Calculated properties

Within r2SCAN, LaRhAl6 (space group P4/mmm) is found to have a reflectance trough wavelength of 480 nm and a reflectance at the dip of 53 %.
Within r2SCAN, Pd2 Sb1 Sc1 (space group I4/mmm) is found to have a reflectance trough wavelength of 390 nm and a reflectance at the dip of 39 %.